Calculated properties

Calculations on FePd5Au2 [I4/mmm] with r²SCAN yield an energy above the ground-state hull of 48 meV per atom, an E_coh per atom of 4.09 eV atom⁻¹, a density of states at the Fermi energy of 0.68 per eV per atom, an unrenormalized Sommerfeld coefficient γ0 of 12.80 mJ/(mol K²), a crystallographic density Dx of 13.31 g/cm^3 and a ΔHf (incl. SOC) of -0.099 eV atom⁻¹.
Calculations on Ca3Mg [P63/mmc, #194] with r²SCAN yield an energy above the ground-state hull of 44 meV per atom, an E_coh per atom of 2.00 eV atom⁻¹, a density of states at the Fermi energy of 1.14 per eV per atom, an unrenormalized Sommerfeld coefficient γ0 of 10.72 mJ/(mol K²) and a crystallographic density Dx of 1.63 g/cm^3.
Calculations on Y2Pt4Al3Ge [P-4m2] with r²SCAN yield an energy above the ground-state hull of 55 meV per atom, an E_coh per atom of 5.71 eV atom⁻¹, a density of states at the Fermi energy of 0.33 per eV per atom, an unrenormalized Sommerfeld coefficient γ0 of 7.7 mJ/(mol K²), a crystallographic density Dx of 10.18 g/cm^3 and a ΔHf (incl. SOC) of -1.138 eV atom⁻¹.
Calculations on TiNbO4 [Cmmm, #65] with r2SCAN+U yield an energy above the ground-state hull of 22 meV per atom, a density of states at the Fermi energy of 0.25 per eV per atom, an unrenormalized Sommerfeld coefficient γ0 of 3.54 mJ/(mol K²) and a crystallographic density Dx of 5.03 g/cm^3.
Calculations on Ti2RhPd5 [Pbam, #55] with r²SCAN yield an energy above the ground-state hull of 5 meV per atom, an E_coh per atom of 5.07 eV atom⁻¹, a density of states at the Fermi energy of 0.45 per eV per atom, an unrenormalized Sommerfeld coefficient γ0 of 8.48 mJ/(mol K²) and a crystallographic density Dx of 10.37 g/cm^3.
With r²SCAN, we obtain for Pt2CoGe [Fmmm, #69] an energy above the ground-state hull of 90 meV per atom, an E_coh per atom of 5.23 eV atom⁻¹, a density of states at the Fermi energy of 0.22 per eV per atom, an unrenormalized Sommerfeld coefficient γ0 of 2.08 mJ/(mol K²), a crystallographic density Dx of 15.36 g/cm^3 and a ΔHf (incl. SOC) of -0.216 eV atom⁻¹.
With r²SCAN, we obtain for YZr [Pbcm, #57] an energy above the ground-state hull of 64 meV per atom, an E_coh per atom of 4.84 eV atom⁻¹, a density of states at the Fermi energy of 0.89 per eV per atom, an unrenormalized Sommerfeld coefficient γ0 of 4.20 mJ/(mol K²) and a crystallographic density Dx of 5.25 g/cm^3.
With r²SCAN, we obtain for VMoIrPt [Pmmm, #47] an energy above the ground-state hull of 51 meV per atom, an E_coh per atom of 6.23 eV atom⁻¹, a density of states at the Fermi energy of 0.51 per eV per atom, an unrenormalized Sommerfeld coefficient γ0 of 4.84 mJ/(mol K²), a crystallographic density Dx of 15.44 g/cm^3 and a ΔHf (incl. SOC) of -0.458 eV atom⁻¹.